First-principles data

| crystal | space group | system | method | remark | result |
|---|---|---|---|---|---|
| hexagonal YPdP | P63/mmc | - | r2SCAN | - | colour CIELAB (L*) 75; colour CIELAB (a*) -1; colour CIELAB (b*) 10; colour CIELAB (C*) 10 |
| orthorhombic BaCaCuTe3 | Cmcm | - | r²SCAN+rVV10 | - | unscreened plasma energy of free electrons 1.91 eV; least unscreened plasma energy over polarisations 1.17 eV; lowest plasmon 13.32 eV; sunlight absorbed by an opaque piece 73 %; daylight through a 10 nm film 88 %; width of hyperbolic range 0.00 eV |
| KZn4P3 | R-3m | Zn vacancy, site 6c at 0 0 0.2 | HSE06 | - | transition level above valence band (0/-2) 0.35 eV; transition level below conduction band (0/-2) 0.85 eV |
| InAlSe2S | Cc | - | r²SCAN+rVV10 | - | density 4.36 g/cm³; energy above competing phases 16 meV/atom; cohesive energy 3.88 eV/atom |
| rhombohedral Sc4MnGa3 | R-3m | - | r2SCAN | - | permittivity at 633 nm (ε1) 6.0; permittivity at 633 nm (ε2) 20 |
| orthorhombic CaB5O7F3 | Cmc21 | temp. 600 K | r2SCAN | - | isochoric heat capacity 3.23 MJ/(m³ K) |
| Pt4CuAl3 | Pmmm | - | LDA | doubtful: it includes the strain energy of another functional's geometry | energy of formation -0.87 eV per atom |
| monoclinic NiIr2Zn | C2/m | - | r2SCAN | - | quadrupole coupling size (Zn) 16.7 MHz; highest NQR line (Zn) 4.93 MHz |